CuRu2Nb in #123 by MACE-MPA-0 (machine-learned potential) (remark: doubtful: it relaxed to a cell whose proportions differ from the given one's by over 8%) => bulk modulus 254 GPa
ordered Ta0.6Nb0.4 in #166 by HSE => bulk modulus 193 GPa
GaZr3C4 in #221 by r²SCAN => bulk modulus 206 GPa
YScRhCu in F-43m by r²SCAN => bulk modulus 105 GPa
Al4CuFe3 in #139 by r²SCAN => bulk modulus 124 GPa
Ir12Sr2Si7 in #174 by r²SCAN => bulk modulus 226 GPa
ordered Ba0.5Sr0.5O in #187, 1 + 1 superlattice by PET-OMAD-S (machine-learned potential) => bulk modulus 78 GPa
AlAuTi in #216 by GGA-PBEsol => bulk modulus 130 GPa
Ga3Ni7 in #12 by r²SCAN => bulk modulus 196 GPa
ScPdSi2 in Cmcm by r²SCAN => bulk modulus 132 GPa
IrNi2Fe5 in #139 by r²SCAN => bulk modulus 198 GPa
C15 Ni2Hf by PET-OMat-S (machine-learned potential) => bulk modulus 174 GPa
AlGa2AsSe3 in #1 by r²SCAN => bulk modulus 47 GPa
La4NiBi2 in I4/mmm by r2SCAN+rVV10 => bulk modulus 50 GPa
Cu3SiTe4 in #121 by r2SCAN+rVV10 => bulk modulus 64 GPa
tetragonal Mo2N by r²SCAN => bulk modulus 320 GPa [measured: Mo2N (phase not stated): bulk modulus 301 GPa]